Q: What does WC give for trigonal Ga$_{3}$PAs$_{2}$ (space group No. 156)?
A: The cell volume is 133.1 Å³, the number of atoms in the cell is 6 and the volume per atom is 22.18 Å³.

Q: What does DFT (r2SCAN) give for monoclinic Ra$_{3}$CaO$_{4}$ (space group No. 12)?
A: The cell volume is 335.0 Å³ and the number of formula units Z is 2.

Task: estimate the DFT-PBEsol result for monoclinic Ca$_{2}$TeO$_{5}$ (space group No. 15).
Answer: cell volume (32 atoms) 408.4 Å³

Task: estimate the DFT (r2SCAN) result for AlN.
Answer: cell volume 41.54 Å³ and number of atoms in the cell 4